Simulation summary

| formula | symmetry | functional | remark | result |
|---|---|---|---|---|
| cubic Si | Pm-3m | PET-OMAD-S (machine-learned potential) | - | cell volume (1 atom) 15.81 Å³ |
| tetragonal Ca5Ag3 intermetallic | I4/mcm | r2SCAN+rVV10 | - | volume of the unit cell (32 atoms) 930.2 Å³; volume per atom 29.07 Å³ |
| rhombohedral GeS2Sb2Te2 | R3m | rev-vdW-DF2 | - | unit cell volume (hexagonal axes) 566.8 Å³; number of formula units Z 3 |
| Y2IrSi2 | P4/mbm | PBEsol | - | cell volume V (Z = 2) 184.4 Å³ |
| orthorhombic Ba10InAl10Pb intermetallic | Pmm2 | r2SCAN | - | unit cell volume (Z = 1) 725.5 Å³ |
| orthorhombic Ba3Er2P4S16 | Pbcn | PBEsol | - | conventional cell volume 2396 Å³; number of atoms in the cell 100 |
| monoclinic Cd4ClIN6 | C2 | PBE | - | volume of the conventional unit cell 372.8 Å³; number of formula units Z 2 |
| hexagonal molybdenum cobalt arsenide Mo2CoAs3 | P63/mmc | r2SCAN+rVV10 | - | unit cell volume (Z = 2) 181.8 Å³ |
| trigonal CHf2N3Zr2 | P-3m1 | MACE-MPA-0 (machine-learned potential) | - | conventional cell volume (Z = 1) 98.08 Å³ |
| cubic gadolinium aluminum oxide Gd3AlO | Pm-3m | r2SCAN | - | unit-cell volume 109.3 Å³; number of formula units Z 1 |
| orthorhombic lithium bismuth selenide Li3BiSe4 | Cmmm | PET-OMAD-S (machine-learned potential) | - | volume of the unit cell 324.3 Å³; number of formula units Z 2 |
| cubic AsB | - | HSE06 | - | unit-cell volume (8 atoms) 108.6 Å³; volume per atom 13.57 Å³ |
| orthorhombic scandium indium nitride Sc6InN7 | Immm | HISS | - | unit cell volume (28 atoms) 318.9 Å³ |
| monoclinic BiSbW | C2/m | rev-vdW-DF2 | doubtful: it relaxed to a cell whose proportions differ from the given one's by over 8% | unit cell volume 303.9 Å³; number of atoms in the cell 12 |
| hcp Al | - | PET-MAD-S 1.6 (machine-learned potential) | - | cell volume 32.01 Å³; number of atoms in the cell 2; volume per atom 16.01 Å³ |
| orthorhombic TiCuGaAl intermetallic | Pmmm | LDA | - | conventional cell volume (Z = 1) 54.98 Å³ |
| rhombohedral As3GaIn3P | R3m | r2SCAN | - | conventional cell volume (hexagonal axes) 633.7 Å³; number of formula units Z 3 |
| trigonal ordered Mg0.5Zn0.5Se | P3m1 | LDA | - | conventional cell volume 95.23 Å³; number of atoms in the cell 4 |
| Ba2SrAl2SnS9 | P-3m1 | r2SCAN | - | volume of the conventional unit cell (15 atoms) 341.3 Å³; volume per atom 22.75 Å³ |
| Pb3CdSe2Te2 | R3m | r2SCAN | - | cell volume V (hexagonal axes, Z = 3) 940.8 Å³; volume per atom 39.20 Å³ |
| Ni2Sb | P4/nmm | r2SCAN | - | conventional cell volume 85.80 Å³; number of formula units Z 2; volume per atom 14.30 Å³ |
| hexagonal magnesium molybdenum aluminum carbide MgMo4AlC2 | P-6m2 | r2SCAN | - | conventional cell volume 110.2 Å³; number of atoms in the cell 8 |
| rhombohedral calcium tin chloride CaSn2Cl6 | R-3m | r2SCAN+rVV10 | - | unit cell volume (hexagonal axes, 27 atoms) 777.6 Å³; volume per atom 28.80 Å³ |
| Pd3Pb2S2 | R-3m | r2SCAN | - | unit cell volume (hexagonal axes) 437.2 Å³; number of formula units Z 3 |